Simulation summary

Ga₂AsP (100) [zincblende (110)] with a SnS (100) overlayer by r2SCAN+rVV10 with HSE06 band edges -> Ec(SnS) - Ec(Ga₂AsP) -0.63 eV
AlSb (110) with a ZnTe (110) overlayer by DFT-HSE06 (remark: this method missed its lab check) -> Ec(ZnTe) - Ec(AlSb) 0.04 eV